First-principles data

CuMo2O7 (space group P2/c) by r2SCAN+U+rVV10 => unit-cell volume (60 atoms) 888.6 Å³
Pa(SO4)2I (space group P-3m1) by r2SCAN => unit-cell volume 201.5 Å³, number of atoms in the cell 12
Rh (space group Fm-3m) by r2SCAN => unit-cell volume (4 atoms) 55.07 Å³
RaBi2O6 (space group P-31m) by PET-MAD-S 1.6 (machine-learned potential) => unit-cell volume 160.0 Å³, number of formula units Z 1, volume per atom 17.77 Å³
Sr3Zn3Ga8 (space group C2/m) by r2SCAN => unit-cell volume 578.2 Å³, number of formula units Z 2
Cs2Rb2CdP2 (space group R-3m) by r2SCAN => unit-cell volume (hexagonal axes) 909.4 Å³, number of formula units Z 3
B2Al3P2As3 (space group Imm2) by PBEsol => unit-cell volume (20 atoms) 360.0 Å³
Ni3Si2 (space group Cmcm) by r2SCAN => unit-cell volume 231.8 Å³, number of atoms in the cell 20
LuAg2Zn (space group Fm-3m) by r2SCAN => unit-cell volume 298.1 Å³, number of atoms in the cell 16
wurtzite CdSe by HSE06 => unit-cell volume 116.1 Å³, number of atoms in the cell 4, volume per atom 29.03 Å³
AgSb2Se3I (space group P21/m) by r2SCAN => unit-cell volume 411.6 Å³, number of atoms in the cell 14, volume per atom 29.40 Å³
V3GeN (space group Cmcm) by PBEsol => unit-cell volume 230.6 Å³, number of atoms in the cell 20, volume per atom 11.53 Å³
SnCd3TeSe3 (space group Fmm2) by r2SCAN => unit-cell volume 808.8 Å³, number of atoms in the cell 32
neighborite (NaMgF3) by vdW-DF-cx => unit-cell volume 231.2 Å³, number of atoms in the cell 20
Ta4Pd3Au (space group Pm) by PBEsol => unit-cell volume (Z = 1) 131.9 Å³, volume per atom 16.49 Å³
AuAg2Sn (space group P-3m1) by PET-MAD-S 1.6 (machine-learned potential) => unit-cell volume 77.71 Å³, number of formula units Z 1
RbB2AsO6 (space group I-42d) by r2SCAN => unit-cell volume 1902 Å³, number of atoms in the cell 160, volume per atom 11.89 Å³
Sc5GeSe5 (space group C2/m) by PET-OMAD-S (machine-learned potential) => unit-cell volume 469.8 Å³, number of atoms in the cell 22
HfTaWGe (space group Cmcm) by r2SCAN => unit-cell volume (Z = 4) 280.5 Å³
ScGaAlN3 (space group Imm2) by PBEsol => unit-cell volume 116.6 Å³, number of atoms in the cell 12, volume per atom 9.721 Å³
TaPtSi (space group Cmcm) by r2SCAN => unit-cell volume (Z = 4) 183.0 Å³, volume per atom 15.25 Å³
In2SiSTe2 (space group P3m1) by PBEsol (remark: doubtful: it relaxed to a cell whose proportions differ from the given one's by over 8%) => unit-cell volume (Z = 1) 149.0 Å³, volume per atom 24.83 Å³
Bi3SbSe4Te2 (space group Cm) by rVV10 => unit-cell volume (20 atoms) 629.5 Å³
Rb2TlPuCl6 (space group P21/c) by r2SCAN+U => unit-cell volume 691.8 Å³, number of atoms in the cell 20